First-principles data

crystal	space group	method	optical index n	birefringence
CsTlWO4	P-1, no. 2	r2SCAN, of the electrons alone, at long wavelengths	1.843	0.089
α-NbO2	-	r2SCAN, of the electrons alone, at long wavelengths	3.119	0.035